DFT-r2SCAN predicts that Ti6ZnSb (space group P-6m2) has an energy above hull of 29 meV/atom, a cohesive energy of 4.28 eV/atom, a states at Fermi level of 0.74 per eV per atom, an unenhanced Sommerfeld coefficient of 14.00 mJ/(mol K²), a density of 5.82 g/cm³ and a formation energy with spin-orbit coupling of -0.259 eV/atom. DFT-r2SCAN predicts that MnAu2Zn (space group Fm-3m) has an energy above hull of 9 meV/atom, a cohesive energy of 3.17 eV/atom, a states at Fermi level of 0.34 per eV per atom, an unenhanced Sommerfeld coefficient of 3.20 mJ/(mol K²), a density of 13.32 g/cm³ and a formation energy with spin-orbit coupling of -0.291 eV/atom. DFT-r2SCAN predicts that Ni7Sn3 (space group C2/m) has an energy above hull of 77 meV/atom, a cohesive energy of 4.32 eV/atom, a states at Fermi level of 0.52 per eV per atom, an unenhanced Sommerfeld coefficient of 12.3 mJ/(mol K²), a density of 9.67 g/cm³ and a formation energy with spin-orbit coupling of -0.083 eV/atom. DFT-r2SCAN gives TiNi4Cu3 (space group I4/mmm) an energy above hull of 93 meV/atom, a cohesive energy of 4.51 eV/atom, a states at Fermi level of 0.63 per eV per atom, an unenhanced Sommerfeld coefficient of 11.84 mJ/(mol K²) and a density of 8.67 g/cm³.